According to r2SCAN+U, Cs₂NaCrF₆ in Fm3̄m has a volumetric mass density of 4.61 g cm⁻³ and an energy relative to the most stable decomposition products of -38 meV/atom.
At the PBE force theorem, mean field level, FeCrO3 in R3c (transition: Néel) shows a mean-field T_N from force-theorem exchange parameters of 1239 K.